Simulation summary

Formula & Space group & Functional & Average Bader charge of Cs [e] & Average Bader charge of Pd [e] & Average Bader charge of I [e] & Average Bader charge of Cl [e] \\
\hline
Cs2PdICl3 & #38 & r²SCAN+rVV10 & 0.86 & 0.51 & -0.38 & -0.61 \\